r2SCAN+U gives groutite (HMnO2) (300 K) a median speed (heat carriers along the worst direction) of 2.6 km/s and a median lifetime (heat carriers along the worst direction) of 21 ps. DFT (r2SCAN) predicts that PZn (P-1) (600 K) has a median speed (heat carriers along the best direction) of 2.4 km/s and a median lifetime (heat carriers along the best direction) of 6.5 ps. DFT (r2SCAN) predicts that InO4Sb (Cmmm) (300 K) has a median speed (heat carriers along the worst direction) of 2.6 km/s and a median lifetime (heat carriers along the worst direction) of 12 ps. DFT (r2SCAN) predicts that anatase HfO2 (I41/amd) (300 K) has a median speed (heat carriers along the worst direction) of 1.8 km/s and a median lifetime (heat carriers along the worst direction) of 11 ps. r2SCAN+rVV10 predicts that tetradymite (Bi2STe2) (300 K) has a median speed (heat carriers along the worst direction) of 0.96 km/s and a median lifetime (heat carriers along the worst direction) of 97 ps. DFT (r2SCAN) gives CuO8W2Zn (P1) (600 K) a median speed (heat carriers along the best direction) of 2.2 km/s and a median lifetime (heat carriers along the best direction) of 3.2 ps. r2SCAN+rVV10 gives CuK2NbS4 (Fddd) (300 K) a median speed (heat carriers along the best direction) of 2.1 km/s and a median lifetime (heat carriers along the best direction) of 1.9 ps. r2SCAN+rVV10 gives SnF4 (I4/mmm) (at 300 K) a median speed (heat carriers along the worst direction) of 1.6 km/s and a median lifetime (heat carriers along the worst direction) of 2.8 ps. DFT (r2SCAN) gives o-O5P2 (600 K) a median speed (heat carriers along the worst direction) of 1.8 km/s. DFT (r2SCAN) gives CuF6Ir (P-1) (600 K) a median speed (heat carriers along the worst direction) of 1.2 km/s and a median lifetime (heat carriers along the worst direction) of 2.9 ps. DFT (r2SCAN) gives CaHf4(PO4)6 (R-3) (at 300 K) a median speed (heat carriers) of 2.8 km/s. r2SCAN+U predicts that CaCoO10Si4 (Ccce) (300 K) has a median speed (heat carriers along the best direction) of 1.7 km/s. r2SCAN+rVV10 predicts that α-TiNBr (Pmmn) (at 300 K) has a median speed (heat carriers along the best direction) of 3.4 km/s and a median lifetime (heat carriers along the best direction) of 11 ps. r2SCAN+rVV10 gives GaSe (C2/m) (600 K) a median speed (heat carriers along the worst direction) of 0.86 km/s and a median lifetime (heat carriers along the worst direction) of 29 ps. r2SCAN+rVV10 gives SSe2 (C2) (300 K) a median speed (heat carriers along the worst direction) of 1.0 km/s and a median lifetime (heat carriers along the worst direction) of 4.6 ps. r2SCAN+U+rVV10 predicts that Br3Mo (P63/mcm) (600 K) has a median speed (heat carriers along the best direction) of 2.6 km/s and a median lifetime (heat carriers along the best direction) of 3.6 ps.